First-principles data

r2SCAN+rVV10 with HSE06 band edges predicts that indium on the tin site in rhombohedral lead tin telluride PbSnTe2 [R3m, no. 160] (optimal growth conditions for forming the defect) has a formation energy with Fermi level in mid gap of 0.19 eV. r2SCAN with HSE06 band edges predicts that silicon on the aluminum site in monoclinic Al2 Cu2 Se3 Te1 [C2, no. 5] (optimal growth conditions for forming the defect) has a formation energy with Fermi level in mid gap of 1.10 eV. r2SCAN with HSE06 band edges predicts that a vacant aluminum site in monoclinic Ag2 Al2 S3 Te1 [C2, no. 5] (optimal growth conditions for forming the defect) has a formation energy with Fermi level in mid gap of 2.68 eV. r2SCAN with HSE06 band edges gives magnesium on the scandium site in monoclinic O8 Sc1 Se2 V1 [P21/c, no. 14] (optimal growth conditions for forming the defect) (remark: further charges may be stable) a formation energy with Fermi level in mid gap of 0.78 eV. r2SCAN+rVV10 with HSE06 band edges predicts that a silicon interstitial in chalcopyrite CdSiSb2 (optimal growth conditions for forming the defect) has a formation energy with Fermi level in mid gap of 2.77 eV. r2SCAN+rVV10 with HSE06 band edges gives chlorine on the sulfur site in orthorhombic Hf1 P2 S6 [Fdd2, no. 43] (16b site (0.01, 0.27, 0.33), under growth conditions most favorable to the defect) a formation energy with Fermi level in mid gap of 0.98 eV. r2SCAN with HSE06 band edges predicts that lithium on the mercury site in tetragonal Ag2 Hg1 S4 Si1 [I-42m, no. 121] (optimal growth conditions for forming the defect) has a formation energy with Fermi level in mid gap of 0.14 eV. r2SCAN+rVV10 with HSE06 band edges gives Te on Bi's site in BiSb3Te6 [Cm] (in the growth that favours it most) a formation energy with Fermi level in mid gap of 0.62 eV. r2SCAN+rVV10 with HSE06 band edges predicts that antisite aluminum on the gallium sublattice in rhombohedral gallium aluminum antimonide Ga4AlSb5 [R3m, no. 160] (Wyckoff 3a (0, 0, 0.2), at the chemical potential limit that most favors the defect) has a formation energy with Fermi level in mid gap of 0.03 eV. r2SCAN with HSE06 band edges gives silicon on the aluminum site in sodalite-type tetracalcium trialuminate (optimal growth conditions for forming the defect) a formation energy with Fermi level in mid gap of -1.07 eV. r2SCAN with HSE06 band edges predicts that boron on the carbon site in tetragonal calcium carbide [I4/mmm, no. 139] (optimal growth conditions for forming the defect) has a formation energy with Fermi level in mid gap of -0.14 eV. r2SCAN with HSE06 band edges predicts that fluorine on the oxygen site in tetragonal calcium metagermanate [I41/a, no. 88] (at (0.07, 0.33, 0.03), Wyckoff 16f, defect E_form minimized over allowed chemical potentials) has a formation energy with Fermi level in mid gap of -0.03 eV. r2SCAN with HSE06 band edges predicts that F vacancy in Ba(PF6)F [P-1] (site 2i at 0.28 0.59 0.59, in the growth that favours it most) has a formation energy with Fermi level in mid gap of 0.55 eV. r2SCAN with HSE06 band edges predicts that titanium on the aluminum site in zinc-blende aluminum phosphide (optimal growth conditions for forming the defect) has a formation energy with Fermi level in mid gap of 1.84 eV. r2SCAN+rVV10 with HSE06 band edges predicts that antisite indium on the bismuth sublattice in monoclinic bismuth indium telluride BiIn3Te6 [P21/m, no. 11] (optimal growth conditions for forming the defect) (remark: further charges may be stable) has a formation energy with Fermi level in mid gap of 0.38 eV. r2SCAN+rVV10 with HSE06 band edges gives a vacant germanium site in monoclinic Ge1 S7 Sb4 [P21/m, no. 11] (optimal growth conditions for forming the defect) a formation energy with Fermi level in mid gap of 0.56 eV.